First-principles data

Within SCAN, Sn8S3Se4Te (P4/mmm, tetragonal) is found to have a volume of the unit cell (16 atoms) of 427.0 Å³. Within SevenNet-0 (machine-learned potential), SrCu2O3 (Pmmn, orthorhombic) is found to have a volume of the unit cell (12 atoms) of 163.3 Å³. Within DFT-PBEsol, Sc4GaN5 (R-3m, rhombohedral) is found to have a volume of the unit cell (hexagonal axes) of 325.0 Å³, a number of formula units Z of 3 and a volume per atom of 10.83 Å³. PtCoSi4 (R-3m, rhombohedral) was studied in PET-OMat-S (machine-learned potential), where its volume of the unit cell (hexagonal axes) equals 260.3 Å³ and its number of formula units Z equals 3. Within MACE-MPA-0 (machine-learned potential), BaCoO2H (P4/mmm, tetragonal) is found to have a volume of the unit cell (5 atoms) of 62.64 Å³. Within rigid-ion Morse (force field), akimotoite (magnesium metasilicate) (R-3, rhombohedral) is found to have a volume of the unit cell (hexagonal axes, Z = 6) of 277.7 Å³ and a volume per atom of 9.257 Å³. Within r2SCAN+rVV10, Ta2RuN (P-6m2, hexagonal) is found to have a volume of the unit cell of 53.62 Å³ and a number of atoms in the cell of 4. Within MACE-MPA-0 (machine-learned potential), CdHg2S3 (Imm2, orthorhombic) is found to have a volume of the unit cell (12 atoms) of 322.2 Å³. CuAg3O2 (Ibam, orthorhombic) was studied in MACE-MPA-0 (machine-learned potential), where its volume of the unit cell (Z = 4) equals 360.1 Å³. ZrTiPd2Sn2 (P-4m2, tetragonal) was studied in MACE-MPA-0 (machine-learned potential), where its volume of the unit cell equals 125.0 Å³ and its number of atoms in the cell equals 6. Within DFT (LDA), body-centered cubic titanium is found to have a volume of the unit cell of 31.96 Å³ and a number of atoms in the cell of 2. Within r2SCAN+rVV10, half-Heusler TiPdSn (F-43m) is found to have a volume of the unit cell of 232.6 Å³, a number of atoms in the cell of 12 and a volume per atom of 19.38 Å³. Within r2SCAN+D3(BJ)-ATM, AlAsS4 (I-4, tetragonal) is found to have a volume of the unit cell (12 atoms) of 281.6 Å³ and a volume per atom of 23.47 Å³. RbLiPtF6 (P312, trigonal) was studied in r2SCAN+SOC, where its volume of the unit cell (9 atoms) equals 148.4 Å³ and its volume per atom equals 16.49 Å³. Within DFT-r2SCAN, ZrHfNb2N4 (P3m1, trigonal) is found to have a volume of the unit cell (8 atoms) of 89.74 Å³ and a volume per atom of 11.22 Å³. Zr3SiC4 (P-43m) was studied in DFT-PBEsol, where its volume of the unit cell equals 116.4 Å³, its number of atoms in the cell equals 8 and its volume per atom equals 14.55 Å³. Ag2HgGeTe3S (Cm, monoclinic) was studied in r2SCANh, where its volume of the unit cell (Z = 2) equals 475.7 Å³. Within DFT-r2SCAN, Ba8ZnCd3 (C2/m, monoclinic) is found to have a volume of the unit cell of 1111 Å³ and a number of formula units Z of 2. Within DFT-PBEsol, SrScInO4 (Cmc21) is found to have a volume of the unit cell (28 atoms) of 359.9 Å³ and a volume per atom of 12.85 Å³. Nb2Al (I4/mmm, tetragonal) was studied in DFT-HSE06, where its volume of the unit cell (Z = 2) equals 103.9 Å³. Within DFT-r2SCAN, half-Heusler LuPtSb (F-43m, cubic) is found to have a volume of the unit cell (Z = 4) of 273.8 Å³. Within BEEF-vdW, ZrNi3Si2 (P6/mmm, hexagonal) is found to have a volume of the unit cell of 79.60 Å³ and a number of formula units Z of 1. Within DFT-HSE06, Cs3RbAu2P2 (Pm, monoclinic) is found to have a volume of the unit cell of 279.1 Å³ and a number of formula units Z of 1. ordered CdSe0.5Te0.5 (R-3m, rhombohedral) was studied in r2SCAN+rVV10, where its volume of the unit cell (hexagonal axes) equals 302.4 Å³ and its number of atoms in the cell equals 12.